First-principles data

Nb1 Rh1 [Pmma, no. 51] by r2SCAN => energy above the ground-state hull 25 meV per atom, E$_{coh}$ per atom 6.36 eV/atom, density of states at the Fermi level 0.93 per eV per atom, bare Sommerfeld coefficient 4.40 mJ/(mol K²), density ρ 10.34 g/cc
Ca1 In4 Sc3 [R-3m, no. 166] by r2SCAN => energy above the ground-state hull 76 meV per atom, E$_{coh}$ per atom 3.46 eV/atom, density of states at the Fermi level 0.66 per eV per atom, bare Sommerfeld coefficient 12.40 mJ/(mol K²), density ρ 5.57 g/cc